Task: estimate the HSE06 hybrid DFT result for CuGa2AsS2 [I-4m2].
Answer: conventional cell volume 243.2 Å³, number of atoms in the cell 12 and volume per atom 20.27 Å³

Q: What does SevenNet-l3i5 (machine-learned potential) give for Zn2PdLa [R3m]?
A: The volume of the conventional unit cell (hexagonal axes) is 254.1 Å³, the number of atoms in the cell is 12 and the volume per atom is 21.18 Å³.

Task: estimate the DFT (PBEsol) result for Ni2YbGe2 [I4/mmm].
Answer: volume of the conventional unit cell (10 atoms) 155.9 Å³

Task: estimate the r2SCAN+rVV10 result for NiCu3V12 [I4/mmm].
Answer: unit cell volume (32 atoms) 403.2 Å³

Q: What does DFT (PBEsol) give for AuCu2Cl3 [P-3m1]?
A: The volume of the unit cell (6 atoms) is 101.9 Å³.

Q: What does DFT (PBEsol) give for MnVB [Fmmm]?
A: The unit cell volume (Z = 8) is 224.0 Å³.

Q: What does PET-MAD-S 1.6 (machine-learned potential) give for SrAuSn2 [Cmcm]?
A: The unit-cell volume (16 atoms) is 444.4 Å³.

Task: estimate the GFN1-xTB (tight binding) result for zincblende AlP.
Answer: unit cell volume (8 atoms) 172.0 Å³ and volume per atom 21.50 Å³

Task: estimate the r2SCAN meta-GGA result for ScAsO3 [Pnma].
Answer: cell volume V 238.2 Å³, number of atoms in the cell 20 and volume per atom 11.91 Å³

Q: What does MACE-MPA-0 (machine-learned potential) give for GaZnScO4 [R3m]?
A: The unit cell volume (hexagonal axes, Z = 3) is 254.2 Å³ and the volume per atom is 12.10 Å³.

Task: estimate the DFT (PBEsol) result for InLiF2 [P4/mmm].
Answer: volume of the conventional unit cell 65.30 Å³ and number of atoms in the cell 4

Task: estimate the SCAN result for Hg3MgSe3Te [Pmm2].
Answer: volume of the conventional unit cell 193.0 Å³, number of formula units Z 1 and volume per atom 24.12 Å³

Task: estimate the r2SCAN meta-GGA result for LaPd2Zn2 [I4/mmm].
Answer: volume of the conventional unit cell 194.3 Å³ and number of atoms in the cell 10

Q: What does PET-OMat-S (machine-learned potential) give for hexagonal close-packed Nb?
A: The volume of the conventional unit cell (2 atoms) is 37.72 Å³.

Q: What does PET-OMat-S (machine-learned potential) give for InNiZr2Cd [Cmmm]?
A: The unit cell volume is 399.9 Å³ and the number of atoms in the cell is 20.

Q: What does DFT-LDA give for ZnCdMg6Se8 [C2/m]?
A: The unit cell volume is 645.1 Å³, the number of formula units Z is 2 and the volume per atom is 20.16 Å³.

Q: What does DFT-LDA give for 1T-SnSe2 [P-3m1]?
A: The cell volume V (3 atoms) is 73.40 Å³ and the volume per atom is 24.47 Å³.

Task: estimate the r2SCAN meta-GGA result for PdIn3 [Cmcm].
Answer: unit-cell volume (16 atoms) 348.1 Å³

Task: estimate the MACE-MPA-0 (machine-learned potential) result for BeAg2PbO4 [I-4].
Answer: volume of the conventional unit cell 225.7 Å³ and number of formula units Z 2

Task: estimate the DFT (PBE) result for Ti2Ni5Pd [Cmcm].
Answer: cell volume V (Z = 4) 396.2 Å³

Q: What does rev-vdW-DF2 give for Ge2SbGaTe5 [P3m1]?
A: The unit cell volume is 255.5 Å³ and the number of formula units Z is 1.

Q: What does r2SCAN meta-GGA give for TaTiN [P3m1]?
A: The conventional cell volume (3 atoms) is 38.34 Å³.

Q: What does MACE-MPA-0 (machine-learned potential) give for Ti2ZrPb3O9 [Pm]?
A: The unit-cell volume is 222.0 Å³ and the number of atoms in the cell is 15.

Task: estimate the PW91 result for LiIrGa2 [Fm-3m].
Answer: unit cell volume (16 atoms) 227.6 Å³